PET-MAD, harmonic, at constant volume, on a structure that the potential relaxed and DFT didn't gives PtAlNbO6 (space group Pbcn) a harmonic heat capacity at 298 K by a learned potential of 158.4 J/(mol K).

a learned potential, harmonic, at constant volume, without any electrons' part, on a structure that the potential relaxed and DFT didn't gives Cu2 Hg1 S4 Si1 (space group Pmn21, orthorhombic) (element: Hg) a harmonic heat capacity at 298 K by a learned potential of 175.2 J/(mol K).

a learned potential, harmonic, at constant volume, on a structure that the potential relaxed and DFT didn't predicts that Br5 Na2 Sb1 (space group P-1, triclinic) has a harmonic heat capacity at 298 K by a learned potential of 193.6 J/(mol K).

PET-MAD, harmonic, at constant volume, on a structure that the potential relaxed and DFT didn't predicts that Sn2NbSiS6 (space group P1) has a harmonic heat capacity at 298 K by a learned potential of 223 J/(mol K).

a learned potential, harmonic, at constant volume, without any electrons' part, on a structure that the potential relaxed and DFT didn't gives Cd1 La6 Y1 (space group R32, rhombohedral) a harmonic heat capacity at 298 K by a learned potential of 197.6 J/(mol K).

PET-OMat, harmonic, at constant volume, on a structure that the potential relaxed and DFT didn't gives Cr1 Mo1 Ti2 (space group Pmma, orthorhombic) a harmonic heat capacity at 298 K by a learned potential of 92.4 J/(mol K).

PET-MAD, harmonic, at constant volume, on a structure that the potential relaxed and DFT didn't predicts that RuAl2Sn4 (space group C2) has a harmonic heat capacity at 298 K by a learned potential of 161.7 J/(mol K).

PET-MAD, harmonic, at constant volume, on a structure that the potential relaxed and DFT didn't predicts that Mg2 O3 Sr1 (space group Immm, orthorhombic) has a harmonic heat capacity at 298 K by a learned potential of 117.0 J/(mol K).

PET-MAD, harmonic, at constant volume, on a structure that the potential relaxed and DFT didn't predicts that Al1 Nb1 Zr1 (space group P63/mmc, hexagonal) has a harmonic heat capacity at 298 K by a learned potential of 68.4 J/(mol K).

PET-OMat, harmonic, at constant volume, on a structure that the potential relaxed and DFT didn't predicts that Ge1 Ni1 O5 Pt1 (space group P-1, triclinic) has a harmonic heat capacity at 298 K by a learned potential of 148.0 J/(mol K).

a learned potential, harmonic, at constant volume, without any electrons' part, on a structure that the potential relaxed and DFT didn't predicts that Ca2 Dy1 O6 Ta1 (space group Pc, monoclinic) has a harmonic heat capacity at 298 K by a learned potential of 197 J/(mol K).

PET-MAD, harmonic, at constant volume, on a structure that the potential relaxed and DFT didn't gives C1 Sn1 Sr1 (space group Cmcm, orthorhombic) a harmonic heat capacity at 298 K by a learned potential of 58.8 J/(mol K).

PET-OMat, harmonic, at constant volume, on a structure that the potential relaxed and DFT didn't predicts that B3 Bi1 Sc4 (space group P-6m2, hexagonal) has a harmonic heat capacity at 298 K by a learned potential of 160.0 J/(mol K).

PET-OMat, harmonic, at constant volume, on a structure that the potential relaxed and DFT didn't predicts that B1 Fe1 Ga1 (space group P-6m2, hexagonal) has a harmonic heat capacity at 298 K by a learned potential of 59.1 J/(mol K).

a learned potential, harmonic, at constant volume, without any electrons' part, on a structure that the potential relaxed and DFT didn't gives C1 Ca2 (space group P4/mmm, tetragonal) a harmonic heat capacity at 298 K by a learned potential of 65.1 J/(mol K).

a learned potential, harmonic, at constant volume, on a structure that the potential relaxed and DFT didn't predicts that nitrogen(III) fluoride (NF3) (space group P213, cubic) has a harmonic heat capacity at 298 K by a learned potential of 69.2 J/(mol K).